Within r²SCAN+U and HSE06, Cr2MgGe4O12 in C2, monoclinic is found to have an electronic contribution to the dielectric constant of 3.44, a lattice contribution to the permittivity ε_latt of 5.30, a refraction index of 1.85, a Δn of 0.014, a reflectivity below the band gap of 0.090 and an electronic polarisability of 23.9 Å³ per formula unit.

Within r²SCAN+rVV10, SnBeCu2Te4 in I-4, tetragonal (at 300 K) is found to have a phonon thermal conductivity (κph) of 9.3 W/(m K), an isotopically pure lattice thermal conductivity of 9.6 W/(m K), a phonon thermal conductivity κph in grains of size 100 nm of 4.2 W/(m K), a lattice thermal diffusivity of 6.4 mm²/s, an isochoric heat capacity per unit volume of 1.46 MJ/(m³ K) and an anharmonic phonon linewidth as a percentage of phonon frequency (weighted by heat capacity) of 1.0.

Within r²SCAN, GaTi3C2 MAX phase is found to have a relative volume increase due to zero-point motion of 0.62 % of volume, a volume V at T = 300 K of 12.60 Å³/atom, a density at 300 K of 5.21 g/cm^3, a bulk modulus without zero-point or thermal effects of 171 GPa, a B(0 K) of 167 GPa and a B(300 K) of 164 GPa.

Within r²SCAN+rVV10, orthorhombic NiGe(001) on a hexagonal Ru(10-11) substrate is found to have a work of separation of 3.89 J/m^2, a shortest interatomic distance across the interface of 2.35 Å and a contact potential Vc of -0.360 eV.

Within r²SCAN, Al3Ca3N5 in P-1, triclinic (remark: without LO-TO splitting) is found to have a top zone-centre optical mode of 843 cm-1.

Within RPBE, the (001) surface of CsZnTl4 in Immm is found to have a surface energy γ of 0.1 J/m^2.

AgPt2PdCa4 in R-3m, rhombohedral was studied in r²SCAN, where its average atomic basin volume of calcium from Bader analysis equals 13.3 Å³, its average atomic basin volume of palladium from Bader analysis equals 28.1 Å³, its average atomic basin volume of platinum from Bader analysis equals 33.1 Å³ and its average atomic basin volume of silver from Bader analysis equals 27.1 Å³.

Fe2Ni2Li3O8 in P-1, triclinic was studied in r²SCAN+U, where its ΔHf equals -1.6 eV atom⁻¹.

Within HSE, K on Ba's site in BaLaAuSeS2 in Cmcm (remark: further charges may be stable) is found to have a charge-state transition level (0/-1) referenced to the VBM of 0.04 eV and a charge-state transition level (0/-1) under the CBM of 2.39 eV.

RuGaLi4O6 in C2, monoclinic was studied in r²SCAN shifted to the HSE06 gap, where its direct absorption onset at α = 1 μm⁻¹ equals 2.89 eV, its theoretical optical absorption onset relative to Eg equals 0.09 eV, its direct absorption onset at α = 10 μm⁻¹ equals 3.07 eV, its α at 589 nm (direct transitions only) equals 0.00 per μm and its ideal solar cell efficiency for a 0.5 μm thick absorber with direct absorption only equals 5.7 %.

Sr2BiAlSe5 in Cmc21 was studied in r²SCAN+rVV10, where its electric field gradient Vzz at Bi equals -15.4 ×10²¹ V/m², its ηQ(Bi) equals 0.23, its Bi quadrupolar coupling constant CQ (absolute value) equals 157 MHz, its highest-frequency Bi NQR line equals 26.0 MHz, its electric field gradient Vzz at Al equals -1.26 ×10²¹ V/m² and its ηQ(Al) equals 0.36.

Within HSE, TiSnSiGeO7 in P1, triclinic (on the lattice of SnHfSiGeO7) (remark: without LO-TO splitting) is found to have a top zone-centre optical mode of 904 cm-1.

The (112) surface of LiMg4InSi in P4/mmm was studied in r²SCAN, where its surface energy γ equals 0.7 J/m^2.

Within LDA, the (100) surface of In4SbTe3 in I4/mmm (9.2 Å film) (remark: doubtful: it includes the strain energy of another functional's geometry) is found to have a surface energy γ of 0.4 J/m^2.

InKPo in P21/m, monoclinic was studied in GGA-PBEsol, where its length of lattice vector a equals 4.515 Å, its unit-cell edge length b equals 5.386 Å, its length of lattice vector c equals 9.714 Å, its mass per unit volume equals 5.244 g/cm^3, its mean distance to the closest neighbouring atom equals 3.171 Å and its conventional unit cell angle β equals 103.4 °.

Hg3ReF6 in C2/m was studied in r²SCAN+rVV10, where its ΔHf equals -1.7 eV atom⁻¹.